First-principles data

rhombohedral BaCaCuAl in R3m by r2SCAN+rVV10 => formation energy relative to the convex hull 96 meV per atom, atomisation energy per atom 3.19 eV/atom, density of states at the Fermi level 0.88 per eV per atom, bare electronic specific heat coefficient γ 8.28 mJ/(mol K²), density 3.40 g cm⁻³
orthorhombic Sc2Mg3Zr2 in Cmmm by r²SCAN => formation energy relative to the convex hull 94 meV per atom, atomisation energy per atom 3.47 eV/atom, density of states at the Fermi level 0.72 per eV per atom, bare electronic specific heat coefficient γ 11.83 mJ/(mol K²), density 3.48 g cm⁻³
trigonal Ca2Pd6Sn in P-3m1 by r²SCAN => formation energy relative to the convex hull 60 meV per atom, atomisation energy per atom 4.17 eV/atom, density of states at the Fermi level 0.32 per eV per atom, bare electronic specific heat coefficient γ 6.75 mJ/(mol K²), density 8.15 g cm⁻³, spin-orbit-corrected formation energy per atom -0.604 eV/atom
rhombohedral Hf2GaC in R-3m by r²SCAN => formation energy relative to the convex hull 43 meV per atom, atomisation energy per atom 6.62 eV/atom, density of states at the Fermi level 0.25 per eV per atom, bare electronic specific heat coefficient γ 2.40 mJ/(mol K²), density 11.3 g cm⁻³, spin-orbit-corrected formation energy per atom -0.825 eV/atom
monoclinic Sr8Ca2La in C2/m by r²SCAN => formation energy relative to the convex hull 55 meV per atom, atomisation energy per atom 1.99 eV/atom, density of states at the Fermi level 0.95 per eV per atom, bare electronic specific heat coefficient γ 24.6 mJ/(mol K²), density 2.65 g cm⁻³
trigonal TiW2 in P-3m1 by r²SCAN => formation energy relative to the convex hull 9 meV per atom, atomisation energy per atom 6.94 eV/atom, density of states at the Fermi level 0.77 per eV per atom, bare electronic specific heat coefficient γ 5.46 mJ/(mol K²), density 14.44 g cm⁻³, spin-orbit-corrected formation energy per atom -0.046 eV/atom
orthorhombic CaLaSb4 in Cmmm by r2SCAN+rVV10 => formation energy relative to the convex hull 107 meV per atom, atomisation energy per atom 3.72 eV/atom, density of states at the Fermi level 0.31 per eV per atom, bare electronic specific heat coefficient γ 4.32 mJ/(mol K²), density 5.64 g cm⁻³, spin-orbit-corrected formation energy per atom -0.782 eV/atom
rhombohedral Y8SiSe3S4 in R-3m by r²SCAN => formation energy relative to the convex hull 11 meV per atom, atomisation energy per atom 5.61 eV/atom, density of states at the Fermi level 0.38 per eV per atom, bare electronic specific heat coefficient γ 14.6 mJ/(mol K²), density 5.05 g cm⁻³
hexagonal CaRhSn in P-62m by r²SCAN => formation energy relative to the convex hull 72 meV per atom, atomisation energy per atom 4.27 eV/atom, density of states at the Fermi level 0.47 per eV per atom, bare electronic specific heat coefficient γ 3.30 mJ/(mol K²), density 6.76 g cm⁻³, spin-orbit-corrected formation energy per atom -0.677 eV/atom
monoclinic Au3Ga2Te4 in C2/c by r2SCAN+rVV10 => formation energy relative to the convex hull 106 meV per atom, atomisation energy per atom 3.18 eV/atom, density of states at the Fermi level 0.14 per eV per atom, bare electronic specific heat coefficient γ 3.06 mJ/(mol K²), density 7.90 g cm⁻³, spin-orbit-corrected formation energy per atom -0.116 eV/atom
cubic PdCuZnAl in F-43m by r²SCAN => formation energy relative to the convex hull 54 meV per atom, atomisation energy per atom 3.73 eV/atom, density of states at the Fermi level 0.26 per eV per atom, bare electronic specific heat coefficient γ 2.44 mJ/(mol K²), density 8.10 g cm⁻³
rhombohedral La8As3PS4 in R-3m by r2SCAN+rVV10 => formation energy relative to the convex hull 4 meV per atom, atomisation energy per atom 5.86 eV/atom, density of states at the Fermi level 0.38 per eV per atom, bare electronic specific heat coefficient γ 14.4 mJ/(mol K²), density 5.72 g cm⁻³
TiCuZn11 in C2/m by r²SCAN => formation energy relative to the convex hull 22 meV per atom, atomisation energy per atom 2.00 eV/atom, density of states at the Fermi level 0.23 per eV per atom, bare electronic specific heat coefficient γ 7.2 mJ/(mol K²), density 7.52 g cm⁻³
1T-TaS2 in P-3m1 by r2SCAN+rVV10 => formation energy relative to the convex hull 23 meV per atom, atomisation energy per atom 6.02 eV/atom, density of states at the Fermi level 0.49 per eV per atom, bare electronic specific heat coefficient γ 3.45 mJ/(mol K²), density 6.97 g cm⁻³, spin-orbit-corrected formation energy per atom -1.181 eV/atom [measured: Sommerfeld coefficient 1.401 mJ/(mol K²) (1T, powder, quenched; linear fit, large low-T deviation, may include impurity contribution, low-temperature heat capacity), density 7.1 g/cm³ (1s, pycnometry); TaS2 (hexagonal): formation enthalpy -354 kJ/mol (298 K); TaS2 (phase not stated): cohesive energy 5.87 eV per atom]
Y2Ni3PdGe4 in P-4m2 by r²SCAN => formation energy relative to the convex hull 7 meV per atom, atomisation energy per atom 4.92 eV/atom, density of states at the Fermi level 0.52 per eV per atom, bare electronic specific heat coefficient γ 12.2 mJ/(mol K²), density 7.65 g cm⁻³
hexagonal Y3Pt2AuZn3 in P-62m by r²SCAN => formation energy relative to the convex hull 7 meV per atom, atomisation energy per atom 4.44 eV/atom, density of states at the Fermi level 0.65 per eV per atom, bare electronic specific heat coefficient γ 13.77 mJ/(mol K²), density 9.79 g cm⁻³, spin-orbit-corrected formation energy per atom -0.933 eV/atom
BaCuIn4 in Cmcm by r²SCAN => formation energy relative to the convex hull 79 meV per atom, atomisation energy per atom 2.94 eV/atom, density of states at the Fermi level 0.33 per eV per atom, bare electronic specific heat coefficient γ 4.62 mJ/(mol K²), density 7.11 g cm⁻³
Sc4GeTe3 in Cmmm by r²SCAN => formation energy relative to the convex hull 15 meV per atom, atomisation energy per atom 4.62 eV/atom, density of states at the Fermi level 0.49 per eV per atom, bare electronic specific heat coefficient γ 9.28 mJ/(mol K²), density 5.39 g cm⁻³, spin-orbit-corrected formation energy per atom -1.261 eV/atom
orthorhombic CoNi2Zn3 in Cmmm by r²SCAN => formation energy relative to the convex hull 40 meV per atom, atomisation energy per atom 3.23 eV/atom, density of states at the Fermi level 0.32 per eV per atom, bare electronic specific heat coefficient γ 4.56 mJ/(mol K²), density 8.76 g cm⁻³
hexagonal Y3Sc2Sb3 in P63/mcm by r2SCAN+rVV10 => formation energy relative to the convex hull 33 meV per atom, atomisation energy per atom 4.82 eV/atom, density of states at the Fermi level 0.58 per eV per atom, bare electronic specific heat coefficient γ 10.88 mJ/(mol K²), density 5.92 g cm⁻³, spin-orbit-corrected formation energy per atom -1.090 eV/atom
tetragonal Hf2TaFe5B2 in P4/mbm by r²SCAN => formation energy relative to the convex hull 166 meV per atom, atomisation energy per atom 5.93 eV/atom, density of states at the Fermi level 0.17 per eV per atom, bare electronic specific heat coefficient γ 3.9 mJ/(mol K²), density 11.84 g cm⁻³, spin-orbit-corrected formation energy per atom -0.297 eV/atom
monoclinic Zr4C3 in C2/m by r²SCAN => formation energy relative to the convex hull 0.0 meV per atom, atomisation energy per atom 7.45 eV/atom, density of states at the Fermi level 0.26 per eV per atom, bare electronic specific heat coefficient γ 4.20 mJ/(mol K²), density 6.33 g cm⁻³
tetragonal Pd7InP2Te2 in I4/mmm by r²SCAN => formation energy relative to the convex hull 49 meV per atom, atomisation energy per atom 4.00 eV/atom, density of states at the Fermi level 0.26 per eV per atom, bare electronic specific heat coefficient γ 7.3 mJ/(mol K²), density 8.79 g cm⁻³, spin-orbit-corrected formation energy per atom -0.467 eV/atom
rhombohedral Ba2Mg12Al5 in R-3m by r²SCAN => formation energy relative to the convex hull 35 meV per atom, atomisation energy per atom 2.32 eV/atom, density of states at the Fermi level 0.31 per eV per atom, bare electronic specific heat coefficient γ 14.1 mJ/(mol K²), density 2.56 g cm⁻³
monoclinic RbCa(CO3)2 in C2/c by r²SCAN => formation energy relative to the convex hull 62 meV per atom, atomisation energy per atom 5.46 eV/atom, density of states at the Fermi level 0.33 per eV per atom, bare electronic specific heat coefficient γ 7.7 mJ/(mol K²), density 2.83 g cm⁻³
orthorhombic NiVSe3 in Ama2 by r2SCAN+rVV10 => formation energy relative to the convex hull 154 meV per atom, atomisation energy per atom 4.13 eV/atom, density of states at the Fermi level 0.61 per eV per atom, bare electronic specific heat coefficient γ 7.20 mJ/(mol K²), density 5.49 g cm⁻³
AlCr2Te4 in Fd-3m by r2SCAN+rVV10 => formation energy relative to the convex hull 31 meV per atom, atomisation energy per atom 3.48 eV/atom, density of states at the Fermi level 0.34 per eV per atom, bare electronic specific heat coefficient γ 5.53 mJ/(mol K²), density 5.64 g cm⁻³, spin-orbit-corrected formation energy per atom -0.436 eV/atom
tetragonal Cr2Ga in I4/mmm by r²SCAN => formation energy relative to the convex hull 13 meV per atom, atomisation energy per atom 3.35 eV/atom, density of states at the Fermi level 0.23 per eV per atom, bare electronic specific heat coefficient γ 1.62 mJ/(mol K²), density 7.09 g cm⁻³
monoclinic Mg2Rh3Al9 in C2/c by r²SCAN => formation energy relative to the convex hull 28 meV per atom, atomisation energy per atom 4.29 eV/atom, density of states at the Fermi level 0.32 per eV per atom, bare electronic specific heat coefficient γ 10.6 mJ/(mol K²), density 4.45 g cm⁻³
hexagonal Hf6Sn2As in P-62m by r²SCAN => formation energy relative to the convex hull 0.0 meV per atom, atomisation energy per atom 5.86 eV/atom, density of states at the Fermi level 0.30 per eV per atom, bare electronic specific heat coefficient γ 6.48 mJ/(mol K²), density 12.17 g cm⁻³, spin-orbit-corrected formation energy per atom -0.581 eV/atom
orthorhombic Pd5Cu6Au in Cmmm by r²SCAN => formation energy relative to the convex hull 0.0 meV per atom, atomisation energy per atom 4.08 eV/atom, density of states at the Fermi level 0.23 per eV per atom, bare electronic specific heat coefficient γ 6.6 mJ/(mol K²), density 11.46 g cm⁻³, spin-orbit-corrected formation energy per atom -0.141 eV/atom
FeNbTe2 in P21/c by r2SCAN+rVV10 => formation energy relative to the convex hull 50 meV per atom, atomisation energy per atom 4.54 eV/atom, density of states at the Fermi level 0.27 per eV per atom, bare electronic specific heat coefficient γ 2.52 mJ/(mol K²), density 7.05 g cm⁻³, spin-orbit-corrected formation energy per atom -0.354 eV/atom